Computed values

TlGaBr4 (space group P21/c) | r2SCAN with spin–orbit coupling | SOC-corrected r2SCAN band gap 3.83 eV
InN(0001)A [P63mc]/SnS2(0001) [P-3m1] | r2SCAN+rVV10 with HSE06 band edges | valence band offset ΔEv (positive if lower in SnS2) 0.313 eV | conduction band offset ΔEc (positive if lower in SnS2) -1.29 eV
SrCa5S6 (space group C2/m) | HSE06 | unit-cell parameter a 7.053 angstrom | cell length b 12.22 angstrom | c-axis length 7.051 angstrom
K2BaInAs2 (space group Pmc21) | r2SCAN+rVV10 | wavelength of the dip in R(λ) 730 nm | reflectivity at the dip wavelength 27 %
Mg5Pt6In (space group Immm) | r2SCAN | electric field gradient (EFG) Vzz at indium nuclei -3.06 ×10²¹ V/m² | η of the EFG at In 0.27 | size of the In NMR quadrupolar coupling CQ 57.2 MHz | highest nuclear quadrupole resonance frequency of indium 9.48 MHz
glassy niobium lanthanum oxide (Nb0.53La0.47O2.03) | r2SCAN with HSE06's shift (remark: a learned potential made the glass) | calculated Tauc gap 4.703 eV | refractive index at 633 nm 2.086
KLiMn2Si4O12 (space group C2/m) | r2SCAN+U and HSE06 | position of the strongest infrared absorption band 961 1/cm | band strength A of the most intense IR absorption 2518 km/mol | sum of infrared (IR) band intensities 13181 km/mol | max. polar LO freq. 1124 1/cm
La2Pd2Ge3 (space group Cmcm) | r2SCAN | number of electrons in occupied 4s states per Ge atom 1.4 | occupied Ge 4s band center relative to the Fermi level -8.66 eV | number of electrons in occupied 4p states per Ge atom 2.8 | occupied Ge 4p band center relative to the Fermi level -2.82 eV